First-principles data

formula  symmetry  system  theory  remark  result
MgGa2I8  C2/m  at 300 K  r2SCAN+rVV10  -  percentage ratio of third-order to harmonic forces under classical thermal sampling 21; % of heat-carrying phonon scattering from 4ph processes 16; 100 × κ_C/(κ_P + κ_C) 18
marcasite-type FeSe2  Pnnm, no. 58  hole transport  r2SCAN + SOC  The undoped crystal's own electrons and holes change the coefficient by 10 μV/K or more up to 10¹⁸ per cm³ at 600 K and up to 10¹⁹ at 900 K, and the second set's often at heavier doping and lower temperature too. Those values hang on the gap, and on giving electrons and holes the same relaxation time. r2SCAN usually makes a gap too narrow  (PF/τ)_max (300 K, abs(S) ≥ 100 μV/K) 7.5 ×10¹⁰ W/(m K² s)
chalcopyrite ZnSnP2  I-42d  -  DFT-r2SCAN  -  centroid of the Zn-projected phonon DOS 149 cm⁻¹; centroid of the Sn-projected phonon DOS 139 cm⁻¹; centroid of the P-projected phonon DOS 296 cm⁻¹
magnesium tin fluoride (MgSnF6)  R-3, no. 148  electrons in the conduction band  HSE06 + SOC  -  S (600 K, doping 1e+18 cm⁻³) -528 uV/K; S (600 K, doping 1e+19 cm⁻³) -332 uV/K; S (600 K, doping 1e+20 cm⁻³) -150 uV/K; S (600 K, doping 1e+21 cm⁻³) -41 uV/K